1. Ca₂VO₃ in P-3m1: derived from the RPA on the spins' coupling (on r2SCAN+U's orbitals) energy gain of the best antiparallel spin arrangement over parallel alignment in the random phase approximation 85 meV per magnetic atom
2. Li₄Fe₃Cr₃Sb₂O₁₆ in Cm: derived from the RPA on the spins' coupling (on r2SCAN+U's orbitals) energy gain of the best antiparallel spin arrangement over parallel alignment in the random phase approximation 33 meV per magnetic atom